[DFT (PBEsol)] NbO6Pb2Zr (space group R3m): average volume per atom = 13.8 A^3/atom
[DFT (PBEsol)] D019 AlZr3, (0001) face, 7.5 Å film: WF = 4.00 eV